Simulation summary

1. Mg2O3Zn (P-3m1): DD-RSH-CAM with spin-orbit coupling computed bandgap difference (lowest direct − fundamental, DD-RSH-CAM) 0.16 eV
2. AgAsBa2Li2Te2 (P63mc): DD-RSH-CAM with spin-orbit coupling computed bandgap difference (lowest direct − fundamental, DD-RSH-CAM) 0.22 eV
3. Al12C5S8 (I-4): DD-RSH-CAM computed bandgap difference (lowest direct − fundamental, DD-RSH-CAM) 0.11 eV
4. AlF6LiRb2 (Fm-3m): DD-RSH-CAM with spin-orbit coupling computed bandgap difference (lowest direct − fundamental, DD-RSH-CAM) 0.00 eV
5. 4H-zinc monosulfide: DD-RSH-CAM with spin-orbit coupling computed bandgap difference (lowest direct − fundamental, DD-RSH-CAM) 0.00 eV